Calculated properties

Compound  Symmetry  Theory  Result
LiHfSe2  P-3m1  DFT-r2SCAN  volume of the unit cell 79.25 Å³; number of atoms in the cell 4
half-Heusler HfIrAs  -  r2SCAN0  volume of the unit cell 222.5 Å³; number of formula units Z 4
Ti  Im-3m  DFT-PBE  volume of the unit cell (2 atoms) 34.49 Å³
As1 Ca1 Li1  I4/mmm  OFR2  volume of the unit cell 254.9 Å³; number of atoms in the cell 12; volume per atom 21.24 Å³